DFT results

BiO(NO<sub>3</sub>) (bismuthyl nitrate) (No. 54) by r²SCAN+rVV10 → V<sub>zz</sub>(Bi) 13.6 ×10²¹ V/m², bismuth electric field gradient (EFG) asymmetry parameter 0.20, Bi quadrupolar coupling constant C<sub>Q</sub> (absolute value) 139 MHz, max. NQR freq. (Bi) 23.1 MHz, V<sub>zz</sub>(N) 1.28 ×10²¹ V/m², nitrogen electric field gradient (EFG) asymmetry parameter 0.52
Mg4RhIrGe2 (P-6m2) by DFT (r2SCAN) → V<sub>zz</sub>(Rh) -2.33 ×10²¹ V/m², rhodium electric field gradient (EFG) asymmetry parameter 0.00
TlCdAsBr6 (P312) by r²SCAN+rVV10 → V<sub>zz</sub>(Tl) -3.08 ×10²¹ V/m², thallium electric field gradient (EFG) asymmetry parameter 0.00, V<sub>zz</sub>(Cd) 0.48 ×10²¹ V/m², cadmium electric field gradient (EFG) asymmetry parameter 0.00, V<sub>zz</sub>(As) 0.194 ×10²¹ V/m², arsenic electric field gradient (EFG) asymmetry parameter 0.00
Cu<sub>3</sub>Ge<sub>2</sub>Sc<sub>3</sub>Si (No. 189) by DFT (r2SCAN) → V<sub>zz</sub>(Sc) 1.61 ×10²¹ V/m², scandium electric field gradient (EFG) asymmetry parameter 0.90, Sc quadrupolar coupling constant C<sub>Q</sub> (absolute value) 8.55 MHz, max. NQR freq. (Sc) 1.67 MHz, V<sub>zz</sub>(Cu) -0.12 ×10²¹ V/m², copper electric field gradient (EFG) asymmetry parameter 0.74
CoGeOSe (No. 29) by DFT (r2SCAN) → V<sub>zz</sub>(Se) 8.45 ×10²¹ V/m², selenium electric field gradient (EFG) asymmetry parameter 0.65
C<sub>11</sub>H<sub>11</sub>Br<sub>2</sub>N<sub>2</sub>Sb (No. 11) by r²SCAN+rVV10 → V<sub>zz</sub>(N) -5.44 ×10²¹ V/m², nitrogen electric field gradient (EFG) asymmetry parameter 0.06, N quadrupolar coupling constant C<sub>Q</sub> (absolute value) 2.69 MHz, max. NQR freq. (N) 2.05 MHz, V<sub>zz</sub>(Sb) -69.1 ×10²¹ V/m², antimony electric field gradient (EFG) asymmetry parameter 0.03
Sc2CoAuGa4 (Amm2) by DFT (r2SCAN) → V<sub>zz</sub>(Co) 3.22 ×10²¹ V/m², cobalt electric field gradient (EFG) asymmetry parameter 0.33, Co quadrupolar coupling constant C<sub>Q</sub> (absolute value) 32.7 MHz, max. NQR freq. (Co) 6.93 MHz
Ge<sub>2</sub>MgNiO<sub>6</sub> (No. 15) by r²SCAN+U → V<sub>zz</sub>(Mg) -1.79 ×10²¹ V/m², magnesium electric field gradient (EFG) asymmetry parameter 0.14, Mg quadrupolar coupling constant C<sub>Q</sub> (absolute value) 8.60 MHz, max. NQR freq. (Mg) 2.57 MHz, V<sub>zz</sub>(Ni) -0.31 ×10²¹ V/m², nickel electric field gradient (EFG) asymmetry parameter 0.67
MnSnTeO6 (P321) by r²SCAN+U → V<sub>zz</sub>(Mn) -1.13 ×10²¹ V/m², manganese electric field gradient (EFG) asymmetry parameter 0.13, Mn quadrupolar coupling constant C<sub>Q</sub> (absolute value) 9.01 MHz, max. NQR freq. (Mn) 2.70 MHz, V<sub>zz</sub>(Sn) -3.15 ×10²¹ V/m², tin electric field gradient (EFG) asymmetry parameter 0.16
LaY4Al (P4/mmm) by DFT (r2SCAN) → V<sub>zz</sub>(La) -3.83 ×10²¹ V/m², lanthanum electric field gradient (EFG) asymmetry parameter 0.44, La quadrupolar coupling constant C<sub>Q</sub> (absolute value) 19.1 MHz, max. NQR freq. (La) 4.01 MHz, V<sub>zz</sub>(Al) -1.24 ×10²¹ V/m², aluminum electric field gradient (EFG) asymmetry parameter 0.12
AuBiTi<sub>6</sub> (No. 200) by DFT (r2SCAN) → V<sub>zz</sub>(Ti) -2.58 ×10²¹ V/m², titanium electric field gradient (EFG) asymmetry parameter 0.32, Ti quadrupolar coupling constant C<sub>Q</sub> (absolute value) 15.4 MHz, max. NQR freq. (Ti) 3.27 MHz
GaYb<sub>2</sub> (No. 62) by DFT (r2SCAN) → V<sub>zz</sub>(Ga) 3.80 ×10²¹ V/m², gallium electric field gradient (EFG) asymmetry parameter 0.69, Ga quadrupolar coupling constant C<sub>Q</sub> (absolute value) 15.7 MHz, max. NQR freq. (Ga) 8.46 MHz